Heusler YPd2Pb (space group Fm-3m) by DFT (r2SCAN) -> interband ε2 (3 eV) 10, interband ε2 (5 eV) 9.6
Cu2NiSi (space group I-4m2) by DFT (r2SCAN) -> interband ε2 (3 eV) 11, interband ε2 (5 eV) 7.5
In₆Ir₆Ca (space group Immm, No. 71) by DFT (r2SCAN) -> interband ε2 (0.5 eV) 63, interband ε2 (0.75 eV) 49, interband ε2 (1 eV) 36, interband ε2 (1.25 eV) 23, interband ε2 (1.5 eV) 21, interband ε2 (2 eV) 18
Ti₂P (space group Pnma, No. 62) by DFT (r2SCAN) -> interband ε2 (3 eV) 15, interband ε2 (5 eV) 9.4
GaSrBaSi (space group Amm2, No. 38) by DFT (r2SCAN) -> interband ε2 (0.5 eV) 6.2, interband ε2 (0.75 eV) 7.8, interband ε2 (1 eV) 11, interband ε2 (1.25 eV) 14, interband ε2 (1.5 eV) 13, interband ε2 (2 eV) 14
Ga₅Cu₃Y₂ (space group Ibam, No. 72) by DFT (r2SCAN) -> interband ε2 (0.5 eV) 65, interband ε2 (0.75 eV) 37, interband ε2 (1 eV) 24, interband ε2 (1.25 eV) 20, interband ε2 (1.5 eV) 17, interband ε2 (2 eV) 15
Al₅Ru₆Zr (space group Immm, No. 71) by DFT (r2SCAN) -> interband ε2 (0.5 eV) 90, interband ε2 (0.75 eV) 47, interband ε2 (1 eV) 29, interband ε2 (1.25 eV) 16, interband ε2 (1.5 eV) 11, interband ε2 (2 eV) 8.3
CoNiZn2 (space group P4/mmm) by DFT (r2SCAN) -> interband ε2 (3 eV) 11, interband ε2 (5 eV) 8.4
PdNa₃As₃ (space group C2/m, No. 12) by DFT (r2SCAN) -> interband ε2 (3 eV) 7.0, interband ε2 (5 eV) 6.3
La2Rh3PdSi4 (space group P-4m2) by DFT (r2SCAN) -> interband ε2 (3 eV) 10, interband ε2 (5 eV) 8.2
In₂Pt₄LaCa (space group P6̄m2, No. 187) by DFT (r2SCAN) -> interband ε2 (0.5 eV) 80, interband ε2 (0.75 eV) 53, interband ε2 (1 eV) 38, interband ε2 (1.25 eV) 27, interband ε2 (1.5 eV) 18, interband ε2 (2 eV) 11
In₂Pd₃RhLa₂ (space group P3m1, No. 156) by DFT (r2SCAN) -> interband ε2 (3 eV) 9.3, interband ε2 (5 eV) 7.0
InAg₂La (space group P6₃/mmc, No. 194) by DFT (r2SCAN) -> interband ε2 (0.5 eV) 73, interband ε2 (0.75 eV) 43, interband ε2 (1 eV) 30, interband ε2 (1.25 eV) 17, interband ε2 (1.5 eV) 15, interband ε2 (2 eV) 14
EuPt2H6 (space group P4/mmm) by DFT (r2SCAN) -> interband ε2 (0.5 eV) 199, interband ε2 (0.75 eV) 37, interband ε2 (1 eV) 21, interband ε2 (1.25 eV) 18, interband ε2 (1.5 eV) 10, interband ε2 (2 eV) 4.0
Cu₄Pt₃ (space group R3̄, No. 148) by DFT (r2SCAN) -> interband ε2 (3 eV) 10, interband ε2 (5 eV) 4.8
VFe2Zn (space group P4/mmm) by DFT (r2SCAN) -> interband ε2 (3 eV) 18, interband ε2 (5 eV) 9.1